Calculated properties

Formula	Symmetry	Functional	Permittivity at 633 nm (ε1)	Permittivity at 633 nm (ε2)
O5 Te2 Ti2 Y2	I4/mmm	r²SCAN+rVV10	8.6	1.9